DFT results

monoclinic ordered Nb₂Se₁.₅S₁.₅ (Pm), m/n superlattice, m = 1, n = 1 | PBEsol (remark: doubtful: the cell's symmetry or starting geometry may have kept it from a lower structure) | DOS near EF (about ±0.4 eV) 0.459 states/eV per atom
Ti3AlC2 (P63/mmc) | SCAN (remark: the same as without the splitting, since it is a metal in SCAN) | maximum Gamma-point phonon wavenumber with the LO-TO correction 677 1/cm
trigonal BaRhSbO₆ (P3̄1c), at the lattice parameters of BaRhBiO₆ | vdW-DF-C09 | highest spin moment of any atom 0.971 μ_B
HfZr2NiRh2Al3 (Amm2) | r2SCAN | Fermi-level DOS projected onto Hf 5d orbitals (per eV per Hf atom) 0.51 | Fermi-level DOS projected onto Zr 4d orbitals (per eV per Zr atom) 0.59 | Fermi-level DOS projected onto Ni 3d orbitals (per eV per Ni atom) 0.38 | Fermi-level DOS projected onto Rh 4d orbitals (per eV per Rh atom) 0.39 | Fermi-level DOS projected onto Al 3p orbitals (per eV per Al atom) 0.37
rhombohedral Cs₂Ag₂HgCl₆ (R3̄m) | r2SCAN+rVV10 shifted to the HSE06 gap | calculated energy difference ΔE (absorption onset minus band gap) 0.33 eV | photon energy hν at the 10 per micron onset of direct absorption 3.87 eV | 589 nm absorption coefficient due to k-conserving transitions 0.00 per μm | ideal PCE at 0.5 μm absorber thickness (direct transitions only) 10.3 %
monoclinic RbAgMnCl₄ (P2₁/m) | r2SCAN+U+rVV10 | hole effective mass along b 1.0 mₑ
monoclinic Mn₄PdS₈ (C2/m) | r2SCAN | maximum magnetic moment on an individual atom 3.36 μ_B | magnetization 0.00 T | absolute spin polarisation at the Fermi level 0.00 % | energy change from FM to the most stable non-FM ordering -11 meV per magnetic atom
cubic BaInO₃ (Pm3̄m) | r2SCAN | total magnetic moment per atom 0.20 μ_B/atom